Simulation summary

Crystal  Space group  Theory  Result
Zr<sub>2</sub>RuGa<sub>3</sub>  #194  r2SCAN+rVV10  cell volume (Z = 2) 198.5 Å³; volume per atom 16.54 Å³
MnInAl<sub>2</sub>  #139  DFT (r2SCAN)  cell volume (8 atoms) 136.5 Å³
CaTl<sub>2</sub>Pb<sub>2</sub>  #65  r2SCAN+rVV10  volume of the conventional unit cell (Z = 4) 573.2 Å³
ferroelectric LiNbO<sub>3</sub>  -  hybrid DFT (HSE06)  cell volume V (hexagonal axes) 315.1 Å³; number of atoms in the cell 30
PbTiO<sub>3</sub>  #99  vdW-DF-cx  unit cell volume (5 atoms) 62.50 Å³; volume per atom 12.50 Å³
TcAu<sub>2</sub>Tl<sub>5</sub>  #11  DFT (r2SCAN)  conventional cell volume 2030 Å³; number of atoms in the cell 80; volume per atom 25.37 Å³
Sc<sub>6</sub>BCSn<sub>2</sub>  #225  rMS-RPBEl  unit cell volume 788.6 Å³; number of formula units Z 4
Ti<sub>4</sub>VAl  #38  DFT (r2SCAN)  unit-cell volume 194.0 Å³; number of formula units Z 2
H<sub>3</sub>SBr  #160  rVV10  cell volume (hexagonal axes, 15 atoms) 228.4 Å³; volume per atom 15.23 Å³
SrSn3  P63/mmc  DFT (r2SCAN)  cell volume V 238.0 Å³; number of formula units Z 2
ordered LiSe<sub>0.25</sub>S<sub>0.75</sub>  #156  DFT (r2SCAN)  unit-cell volume (8 atoms) 135.9 Å³
Y<sub>4</sub>Ge<sub>2</sub>N  #139  PET-OMAD-S (machine-learned potential)  unit-cell volume (Z = 2) 309.9 Å³; volume per atom 22.14 Å³